r²SCAN gives Sc4GeSe3 (I4/mmm) a shear modulus of 55.7 GPa, a Young's modulus of elasticity of 137 GPa, a Poisson ratio of 0.23, a calculated density of 4.95 g cm⁻³, a B of 85.2 GPa and a universal anisotropy index A^U of 0.58. r²SCAN gives orthorhombic Mg6Ni2Sn (Immm) an E_form of -0.11 eV/atom. r²SCAN with HSE06's shift predicts that glassy Hf-Zr-Lu-Si-O (cation ratio Hf:Zr:Lu:Si = 77:13:5:5) (remark: a learned potential made the glass) has a computed Tauc gap of 5.391 eV and a refractive index (633 nm) of 2.079. r²SCAN shifted to the HSE06 gap gives monoclinic CaGeO2(OH)2 (Cc) a refractive index at 589 nm at 24° to the c axis of 1.70, a n (E ∥ b, λ = 589 nm) of 1.71 and an index of refraction at 57° to the a-axis for a wavelength of 589 nm of 1.72. r²SCAN gives Na2MgNpSe4 (P2/m) a magnitude of ms(Np) with SOC of 2.89 μ_B. r²SCAN+U+rVV10 gives rhombohedral Na2MoBr6 (R-3) an average on-site force constant of Na of 32 N/m, an average on-site force constant of Mo of 217 N/m and an average on-site force constant of Br of 67 N/m. r²SCAN predicts that trigonal HfNb2C3 (P-3m1) has a calculated density of 9.52 g cm⁻³, an E_hull (compound itself excluded from the hull) of -4 meV per atom, a cohesion energy of 7.82 eV/atom and an electronic density of states at the Fermi level N(EF) of 0.25 per eV per atom. PBEsol predicts that cubic IrPdCuAl (F-43m) has a density of states N(E) averaged over approximately EF ± 0.2 eV of 0.377 states/eV per atom, an average electron speed at the Fermi level of 5.411 10⁵ m/s, a Hill-averaged shear modulus GH of 79.33 GPa, an isotropic Young's modulus in the Voigt–Reuss–Hill (VRH) scheme of 212.2 GPa, an elastic tensor component C11 of 271.2 GPa and an elastic tensor component C12 of 190.2 GPa. r²SCAN predicts that Sc2RhAl (P4/mmm) has an average Bader charge of Sc of 1.47 e, an average Bader charge of Rh of -1.97 e and an average Bader charge of Al of -0.98 e. HSE06 + SOC predicts that PtSi3P2 (P1) has a ratio of electrical conductivity to relaxation time along the highest-conductivity axis at 600 K without doping of 0.00039 ×10¹⁸ per Ω m s, a ratio of electrical conductivity to relaxation time along the highest-conductivity axis at 900 K without doping of 0.021 ×10¹⁸ per Ω m s, a σ2/τ (undoped, 600 K) of 0.00032 ×10¹⁸ per Ω m s, a σ2/τ (undoped, 900 K) of 0.016 ×10¹⁸ per Ω m s, an intrinsic conductivity per relaxation time σ/τ at 600 K along the least conductive axis of 8.9e-05 ×10¹⁸ per Ω m s and an intrinsic conductivity per relaxation time σ/τ at 900 K along the least conductive axis of 0.0060 ×10¹⁸ per Ω m s. r²SCAN predicts that a disordered solid solution of TixLu1−xB2 (x = 0.25) (P6/mmm) has a mean nearest-neighbour Ti–B distance of 2.53 Å and a mean nearest-neighbour Lu–B distance of 2.58 Å. r²SCAN predicts that orthorhombic LiPtRhO4 (Imma) has an average volume per atom of 11.3 Å³/atom. Boltzmann equation in PET-MAD, on a structure that the potential relaxed and DFT didn't predicts that Tl2Pb2O3 (P21/c) (temperature: 300) has a coherence fraction κC/κL at 300 K (MLIP, BTE) of 35.85 %, a proportion of heat-carrying phonon scattering due to 4-phonon interactions at 300 K (Peierls-Boltzmann equation, machine-learning force field) of 10.5 %, a κ-weighted median phonon MFP (MLIP, BTE, 300 K) of 10.4 nm, a lattice thermal conductivity κa at 300 K (Boltzmann transport, ML potential) of 0.54 W/(m·K), a κph,b (300 K, MLIP + BTE) of 0.68 W/(m·K) and a MLIP-based BTE lattice thermal conductivity along c at 300 K of 0.83 W/(m·K). optB88-vdW predicts that NaCl-type potassium bromide has a G_iso of 8.88 GPa, an orientation-averaged Young's modulus of 22.7 GPa, an isotropic Poisson's ratio of 0.278, an elastic tensor component C11 of 43.3 GPa, an elastic tensor component C12 of 4.0 GPa and an elastic tensor component C13 of 4.0 GPa. As measured, it has a shear modulus of 7.2 GPa (rocksalt), a Young's modulus of 27 GPa, a Poisson's ratio of 0.276 (rock salt, single crystal, 300 K, Hill average of single-crystal constants, ultrasonic pulse), a C11 of 34.5 GPa (NaCl type, single crystal, 298 K) and a C12 of 5.8 GPa (NaCl type, single crystal, 298 K, adiabatic). r²SCAN gives tetragonal Ta5Ni4P4 (I4/m) a Fermi-level DOS including spin-orbit effects of 0.37 per eV per atom and an atomization energy per atom with SOC of 6.18 eV/atom. r²SCAN gives monoclinic Pd8InSb2 (Cm) a PDOS(EF) of palladium 4d orbitals per eV per atom of Pd of 0.27, a PDOS(EF) of indium 5s orbitals per eV per atom of In of 0.12, a PDOS(EF) of indium 5p orbitals per eV per atom of In of 0.38, a PDOS(EF) of antimony 5s orbitals per eV per atom of Sb of 0.072 and a PDOS(EF) of antimony 5p orbitals per eV per atom of Sb of 0.41. r²SCAN predicts that monoclinic Ni8Pt2Sn (C2/m) has a Ni 3d orbital occupancy per atom of 8.8, a centroid of the occupied Ni 3d PDOS (EF = 0) of -2.03 eV, a Pt 5d orbital occupancy per atom of 9.0, a centroid of the occupied Pt 5d PDOS (EF = 0) of -3.95 eV, a Sn 5s orbital occupancy per atom of 1.4 and a centroid of the occupied Sn 5s PDOS (EF = 0) of -8.92 eV. HSE06 gives GaAl2As2Sb (P3m1) an E_form of -0.43 eV/atom. r²SCAN predicts that the (110) face of half-Heusler ScRhTe (top layer ScRhTe, then ScRhTe, from the bulk band edges) has a surface ionization potential (IP) of 3.60 eV. r²SCAN gives orthorhombic Sc4GeC2 (Cmcm) a shortest Sc–C bond length of 2.26 Å and a shortest Sc–Ge bond length of 2.73 Å. PET-MAD-S 1.6 (machine-learned potential) predicts that tetragonal Nb2MoIr (P4/mmm) has an E_form of -0.35 eV/atom. r²SCAN gives cubic KLuRuH6 (F-43m) an E_form of -0.45 eV/atom. r²SCAN shifted to the HSE06 gap predicts that monoclinic Ag2V2O7 (C2/m) has a computed absorption edge offset above Eg of 0.11 eV and a photon energy at which the direct absorption coefficient reaches 10 μm⁻¹ of 1.99 eV. r²SCAN + SOC predicts that rhombohedral ordered BaTe0.5Se0.5 (R-3m) has an intrinsic a-axis thermopower at 900 K of -434 μV K⁻¹ and an intrinsic Scc(900 K) of -591 μV K⁻¹.